DFT results

r²SCAN run on Sr3Mg2Ag2Bi4 (P-3m1) finished: V/N = 31.2 Å³/atom
PET-OMAD-S+D3(BJ) (machine-learned potential) run on CsKAu2Cl8 (C2), 1 + 1 superlattice finished: V/N = 26.9 Å³/atom